According to GAM, IrRbCsCl4Br2 in I-4m2, tetragonal (remark: doubtful: the average over energy may be far from the value at the Fermi level itself, and can even change the other way) has a density of states within about 0.2 eV of the Fermi level of 0.759 states/eV per atom.
According to r²SCAN, La4ScMg5 in P4/mmm has a field gradient Vzz (Sc) of 0.68 ×10²¹ V/m², a field gradient's asymmetry (Sc) of 0.00, a quadrupole coupling size (Sc) of 3.60 MHz and a highest NQR line (Sc) of 0.772 MHz.
At the HSE06+D3(BJ) level, Sn3Se5Te in R3 shows a calculated smallest direct gap of 1.153 eV.
At the r²SCAN level, Heusler SnPd2Tm shows an energy of formation of -0.9 eV per atom.